DFT results

DFT (r2SCAN) predicts that As<sub>16</sub>Be<sub>8</sub>MoSi<sub>3</sub>Sn<sub>4</sub> (space group I-4) has a conventional cell volume of 1331 Å³ and a number of atoms in the cell of 64.